Calculated properties

formula & symmetry & case & functional & calculated electronic band gap E$_g$ with SOC included [eV] & measured \\
\hline
Ba$_4$O$_{12}$Sc$_3$U & Im$\bar{3}$m, No. 229 & - & r²SCAN & 0.00 & - \\
Al$_{0.633}$Sc$_{0.367}$N & P6$_3$mc, No. 186 & disordered solid solution & HSE06 & 4.55 & - \\
Ba$_3$Ni$_2$NpO$_9$ & P$\bar{3}$m1, No. 164 & - & r2SCAN+U & 0.00 & - \\
Mn6Co5Pt & Immm & - & r²SCAN & 0.00 & - \\
N$_8$Na$_4$U$_3$Zn & R$\bar{3}$m, No. 166 & - & HSE06 & 2.12 & - \\
Ta2Co2Al & P4/mbm & - & r²SCAN & 0.00 & - \\
BiPtS & P213 & - & r²SCAN & 0.00 & - \\
InPd$_6$Sb & P$\bar{6}$m2, No. 187 & - & HSE06 & 0.00 & - \\
HfZrPd & P4/mmm & - & r²SCAN & 0.00 & - \\
AsHfRh & Pnma, No. 62 & - & HSE06 & 0.00 & - \\
HgPuRh & Cmcm, No. 63 & - & r²SCAN & 0.00 & - \\
mercury(II) selenide & P4$_2$/mnm, No. 136 & - & HSE06 & 0.00 & HgSe (F-43m): band gap = 0.0 eV (zero-gap material) \\